DFT results

formula, space group, system, method, result
Ag1 In1 Se2, "P4/nmm, no. 129", "(100) face, 5.9 Å thick film", DFT (PBEsol), "near-Fermi-level density of states (DOS, window half-width ≈ 0.2 eV) 0.576 states/eV per atom"
IrO2, P42/mnm, -, DFT (PBEsol), "near-Fermi-level density of states (DOS, window half-width ≈ 0.2 eV) 0.468 states/eV per atom; orientationally averaged unscreened plasma frequency 3.954 eV; ħω_p,ab 4.265 eV; Drude plasma frequency for light polarized along c 3.242 eV; directionally averaged resistivity–mean free path product 11.82 10⁻¹⁶ Ω m²; in-plane ρλ product 10.58 10⁻¹⁶ Ω m²"
Ge1 Hf2, "I4/mcm, no. 140", -, DFT (PBE), "near-Fermi-level density of states (DOS, window half-width ≈ 0.2 eV) 0.387 states/eV per atom"
W, "Im-3m, no. 229", -, r2SCAN meta-GGA, "near-Fermi-level density of states (DOS, window half-width ≈ 0.2 eV) 0.393 states/eV per atom; average band velocity magnitude at EF 8.634 10⁵ m/s"
B2 CoAl, -, -, LAK, "near-Fermi-level density of states (DOS, window half-width ≈ 0.2 eV) 0.379 states/eV per atom; average band velocity magnitude at EF 2.873 10⁵ m/s"
cubic Laves phase ZrV2, -, -, TPSS, "near-Fermi-level density of states (DOS, window half-width ≈ 0.2 eV) 1.945 states/eV per atom"
Au2 Lu1, "I4/mmm, no. 139", -, r2SCAN meta-GGA, "near-Fermi-level density of states (DOS, window half-width ≈ 0.2 eV) 0.307 states/eV per atom; average band velocity magnitude at EF 7.547 10⁵ m/s; orientationally averaged unscreened plasma frequency 5.216 eV; ħω_p,ab 5.181 eV; Drude plasma frequency for light polarized along c 5.285 eV; directionally averaged resistivity–mean free path product 15.63 10⁻¹⁶ Ω m²"
A15 V3Si, Pm-3n, -, r2SCAN meta-GGA, "near-Fermi-level density of states (DOS, window half-width ≈ 0.2 eV) 1.442 states/eV per atom"
Al3 W2, "I4/mmm, no. 139", -, WC, "near-Fermi-level density of states (DOS, window half-width ≈ 0.2 eV) 0.476 states/eV per atom"
ScVB2, P21/m, "(010) surface, 9.2 Å film", DFT (PBE), "near-Fermi-level density of states (DOS, window half-width ≈ 0.2 eV) 0.663 states/eV per atom"
Si1 Zr3, "Pm-3m, no. 221", -, LDA (VWN), "near-Fermi-level density of states (DOS, window half-width ≈ 0.2 eV) 1.045 states/eV per atom; average band velocity magnitude at EF 3.562 10⁵ m/s"
B2 C1 Te1, -, "free-standing 2D crystal, parallel bilayer, B-on-B stacking", rev-vdW-DF2, "near-Fermi-level density of states (DOS, window half-width ≈ 0.2 eV) 0.329 states/eV per atom; adhesion energy between the two layers 0.622 J m⁻²"